{"compound": "MgSc4N4", "space_group": "I4/mmm", "method": "DFT (r2SCAN)", "mean atomic volume [Å3/atom]": 12.5}
{"compound": "Ag2HgSiTe3Se", "space_group": "Cm", "method": "r2SCAN+rVV10 and r2SCAN", "remark": "signs depend on the cell's orientation", "d11 [pC/N]": -51.8, "d12 [pC/N]": 14.4, "d13 [pC/N]": 31.2, "d15 [pC/N]": 5.2, "d24 [pC/N]": -9.1, "d26 [pC/N]": 2.8}
{"compound": "beta-K2SO4-type Tl2SeO4", "method": "r2SCAN shifted to the HSE06 gap", "refractive index at 589 nm for light polarized along a": 2.04, "refractive index along the b axis at 589 nm": 2.03, "index of refraction for c-polarized light (589 nm)": 2.01, "lab value": "refractive index = 1.9493 (at 589 nm, least principal value), refractive index = 1.959 (orthorhombic, at 589 nm, middle principal value)"}
{"compound": "Sc2Rh4ZnAl", "space_group": "P4/mmm", "method": "DFT (r2SCAN)", "plasma frequency ωp [eV]": 4.61, "√⟨v_F²⟩ [×10⁵ m/s]": 6.19, "ρλ [×10⁻¹⁶ Ω m²]": 14.9, "smallest principal plasma frequency [eV]": 4.59, "largest principal value of ωp [eV]": 4.66, "ρλ product along the best axis [×10⁻¹⁶ Ω m²]": 14.5}
{"compound": "Rb2VI3F", "space_group": "Immm", "method": "DFT (r2SCAN)", "net magnetic moment μ [μB per atom]": 0.43}
{"compound": "RbMgCd3Sb3", "space_group": "Pmm2", "method": "r2SCAN+rVV10", "effective mass of holes in the b direction [m0]": 0.61, "hole effective mass along the c axis [m0]": 0.77, "hole effective mass along the a axis [m0]": 1.0}
{"compound": "Sb4Te3", "space_group": "R-3m", "method": "r2SCAN+rVV10", "square root of the per-axis mean-square displacement (MSD) of Sb at 298 K [Å]": 0.120, "square root of the per-axis mean-square displacement (MSD) of Te at 298 K [Å]": 0.107}
{"compound": "KBiSeTe(11-20)", "space_group": "R3m", "system": "10.9 Å film", "method": "hybrid DFT (HSE06)", "E_vac − E_CBM [eV]": 3.06}
{"compound": "NaBiS2", "space_group": "R-3m", "method": "DFT (r2SCAN)", "in-plane (ab) hole effective mass [m0]": 0.97, "hole effective mass along the c axis [m0]": 2.0}
{"compound": "BaMg2Ge2", "space_group": "I4/mmm", "method": "DFT-PBEsol", "electron-phonon resistivity at 300 K [micro-ohm cm]": 56.3}
{"compound": "Sc2(CO3)3", "space_group": "I2_13", "system": "p-type conduction", "method": "r2SCAN + spin-orbit coupling", "remark": "The holes are so heavy that they may hop rather than move in bands, which the calculation assumes", "S (300 K, doping 1e+18 cm⁻³) [μV/K]": 829, "S (300 K, doping 1e+19 cm⁻³) [μV/K]": 630, "S (300 K, doping 1e+20 cm⁻³) [μV/K]": 432, "S (300 K, doping 1e+21 cm⁻³) [μV/K]": 231}
{"compound": "Ba5Ga6", "space_group": "Cmmm", "method": "DFT (r2SCAN)", "Ba 5p orbital occupancy per atom": 6.0, "centre of gravity of the occupied Ba 5p states with respect to the Fermi energy [eV]": -14.06, "Ga 4s orbital occupancy per atom": 1.3, "centre of gravity of the occupied Ga 4s states with respect to the Fermi energy [eV]": -5.82, "Ga 4p orbital occupancy per atom": 2.7, "centre of gravity of the occupied Ga 4p states with respect to the Fermi energy [eV]": -1.65}
{"compound": "film of WSi2 on Si (110), with interfacial Pt", "method": "DFT (r2SCAN)", "specific interface energy γi [J/m^2]": 1.19}
{"compound": "TiTaW2Si2", "space_group": "Fmm2", "method": "PBEsol+DMFT", "highest long-lived on-site d-electron moment in the paramagnetic (PM) phase [Bohr magnetons]": 0.139, "max. d-shell μ_inst [Bohr magnetons]": 1.615, "mass enhancement factor": 1.045}
{"compound": "Cs4BeAs2", "space_group": "R-3m", "method": "DFT (r2SCAN)", "mean atomic volume [Å3/atom]": 43.5}
{"compound": "TaNb14Al", "space_group": "P4/mmm", "method": "DFT (r2SCAN)", "ratio of absorption cross-section to particle volume for a small sphere suspended in water at wavelengths of 400 to 700 nm [μm²/μm³]": 14, "ratio of absorption cross-section to particle volume for a small sphere suspended in water at wavelengths of 700 to 1350 nm [μm²/μm³]": 3.1}
{"compound": "NbHfC", "space_group": "P3m1", "system": "on the lattice of NbWC", "method": "DFT-PBEsol", "near-Fermi-level density of states (DOS, window half-width ≈ 0.2 eV) [states/eV per atom]": 0.722, "average vF [10⁵ m/s]": 3.587, "unscreened plasma energy averaged over polarisation directions [eV]": 4.842, "unscreened plasma energy in the basal plane [eV]": 5.126, "free-carrier plasma energy in the c direction [eV]": 4.216, "direction-averaged ρλ [10⁻¹⁶ Ω m²]": 8.679}
{"compound": "HgC12N6H8Br2", "space_group": "P-1", "system": "p-type conduction", "method": "HSE06 + spin-orbit coupling", "S (600 K, doping 1e+18 cm⁻³) [μV/K]": 699, "S (600 K, doping 1e+19 cm⁻³) [μV/K]": 501, "S (600 K, doping 1e+20 cm⁻³) [μV/K]": 303, "S (600 K, doping 1e+21 cm⁻³) [μV/K]": 111}
{"compound": "SmMn6Ge6", "space_group": "P6/mmm", "method": "DFT (r2SCAN)", "K0 [GPa]": 128}
{"compound": "ordered AlP0.5Sb0.5", "space_group": "Pmc2_1", "system": "-0.5% biaxial strain in the (001) plane", "method": "DFT (r2SCAN)", "remark": "without LO-TO splitting", "highest-frequency Γ mode without LO–TO splitting [cm^-1]": 425}
{"compound": "Rh5ZnB2", "space_group": "Immm", "method": "DFT (r2SCAN)", "G-modulus [GPa]": 82.5, "Young's modulus [GPa]": 221, "ν": 0.34, "ρ_calc [g/cm3]": 10.3, "bulk modulus B [GPa]": 229, "elastic anisotropy (universal index)": 0.63}
{"compound": "Zn4V2O9", "space_group": "P2_1", "system": "Mn_Zn, site 2a at 0.28 0.7 0.39", "method": "r2SCAN with HSE06 band edges", "E(4+/3+) - E_VBM [eV]": 0.42, "E_CBM - E(4+/3+) [eV]": 3.57, "E(3+/2+) - E_VBM [eV]": 0.79, "E_CBM - E(3+/2+) [eV]": 3.21, "E(2+/+) - E_VBM [eV]": 1.16, "E_CBM - E(2+/+) [eV]": 2.83}
{"compound": "ordered In0.75Ga0.25Sb0.25As0.75", "space_group": "Amm2", "method": "DFT-PBEsol", "polycrystalline shear modulus in the Voigt-Reuss-Hill approximation [GPa]": 27.22, "VRH Young's modulus [GPa]": 69.97, "Poisson's ratio (Voigt–Reuss–Hill average)": 0.285, "Vickers hardness predicted by an empirical model [GPa]": 4.110, "polycrystalline longitudinal elastic wave velocity vl [km s⁻¹]": 4.029, "polycrystalline transverse sound velocity [km s⁻¹]": 2.208}
{"compound": "CaLuHfN3", "space_group": "P3_112", "method": "DFT (r2SCAN)", "net magnetic moment μ [μB per atom]": 0.00}